* YRu (Pm-3m): PBEsol unit-cell volume (2 atoms) 37.79 Å³
* Mg4AsPN6 (Cm): PET-OMat-S+D3(BJ) (machine-learned potential) cell volume V (24 atoms) 273.2 Å³, volume per atom 11.38 Å³
* WMo2Al8 (C2/m): r2SCAN cell volume 327.8 Å³, number of formula units Z 2, volume per atom 14.90 Å³
* Ga2AlNAs2 (Cm): LDA conventional cell volume (Z = 2) 214.7 Å³